Measured properties

Pd0.9953Ni0.0047 (zero field, at 0 K) | lab-measured | Sommerfeld coefficient 9.9 mJ/(mol K²)
TiNi2Al (Heusler) | lab-measured | Sommerfeld coefficient 13.368 mJ/(mol K²)
Sc3FeC4 (from linear C/T vs T^2 fit between 7 and 14 K) | lab-measured | Sommerfeld coefficient 16.96 mJ/(mol K²)
EuOs4Sb12 (filled skutterudite) | lab-measured | Sommerfeld coefficient 135 mJ/(mol K²)
Sc3CoC4 (C2/m, polycrystal, normal state, from C/T vs T^2 plot) | lab-measured | Sommerfeld coefficient 5.704 mJ/(mol K²)
NbNi2Al (Heusler) | lab-measured | Sommerfeld coefficient 8 mJ/(mol K²)
CoS2 (ferromagnetic state) | lab-measured | Sommerfeld coefficient 21 mJ/(mol K²)
Cu (approximate value) | lab-measured | Sommerfeld coefficient 0.7 mJ/(mol K²)
Pa | lab-measured | Sommerfeld coefficient 5 mJ/(mol K²)
HfC (Fm-3m, B1 (NaCl type)) | lab-measured | Sommerfeld coefficient 0.75 mJ/(mol K²)
Ga | lab-measured | Sommerfeld coefficient 0.63 mJ/(mol K²)
Pd (low temperature) | lab-measured | Sommerfeld coefficient 9.2 mJ/(mol K²)
CeInCu2 (cubic Heusler type, approximate, heavy fermion, value at 1 K, 1 K) | lab-measured | Sommerfeld coefficient 1200 mJ/(mol K²)
Mn3Ge (fit over 2-15 K) | lab-measured | Sommerfeld coefficient 22.48 mJ/(mol K²)
As | lab-measured | Sommerfeld coefficient 0.19 mJ/(mol K²)
Yb (β) | lab-measured | Sommerfeld coefficient 8.36 mJ/(mol K²)